r²SCAN+rVV10 run on tetragonal BaAgTe2S4 (space group I-42m) finished: volume = 25.0 Å³ per atom